C6H10 (space group P-1) by r2SCAN+rVV10 → bulk modulus B0 11 GPa
Hf2Te (space group No. 12) by r2SCAN → 44 component of the elastic stiffness tensor in Voigt notation 62.6 GPa, 55 component of the elastic stiffness tensor in Voigt notation 33.0 GPa, 66 component of the elastic stiffness tensor in Voigt notation 50.7 GPa, 15 component of the elastic stiffness tensor in Voigt notation -6.3 GPa, 25 component of the elastic stiffness tensor in Voigt notation 3.1 GPa, 35 component of the elastic stiffness tensor in Voigt notation -1.1 GPa
Se (space group No. 154) by r2SCAN+rVV10 → ab-plane hole mass 3.2 m₀, effective mass of holes in the c direction 0.83 m₀ [measured: Se (trigonal, P3121): hole mass = 1.4 m_e (density-of-states)]
Bi2SiO5(110) (Cmc21) covered by BP(110) (F-43m) by r2SCAN+rVV10 → work of separation per unit area 0.84 J/m2, minimum interfacial distance 1.43 Å, interface dipole potential 1.41 eV
CoPt2Ni (space group P4/mmm) by PBEsol → formation enthalpy -0.09 eV atom⁻¹
Y5SbTe5 (space group No. 12) by r2SCAN+rVV10 → width of the hyperbolic region 0.00 eV, average interband contribution to Im(ε) in the 800–2500 nm range 4.7
Cs2PbNiBr6 (space group No. 225) by r2SCAN+U+rVV10 → CBM effective mass 2.10 m₀
RuIr5 (space group No. 65) by r2SCAN → Ru 4d partial density of states at the Fermi level per eV per Ru atom 0.90, Ir 5d partial density of states at the Fermi level per eV per Ir atom 0.68
RbHg2TcBr8 (space group No. 2) by r2SCAN+rVV10 → shortest Tc–Br distance 2.50 Å, shortest Hg–Br distance 2.66 Å, shortest Rb–Br distance 3.34 Å
AgIn2 (space group No. 123) by r2SCAN → phonon contribution to the basal-plane electrical resistivity at 300 K 10.42 uOhm cm, phonon-limited electrical resistivity ρc at 300 K 11.81 uOhm cm, λ 0.491, mean free path of electrons at 300 K 11.20 nm
YbBiO2I (space group P21/m) by HSE06 → calculated minimum direct band gap 1.21 eV, calculated fundamental gap including spin–orbit effects 0.55 eV, calculated minimum vertical band gap in the presence of SOC 0.55 eV
AgBi2TeS3 (space group No. 166) by r2SCAN+rVV10 → Fermi-level DOS including spin-orbit effects 0.35 per eV per atom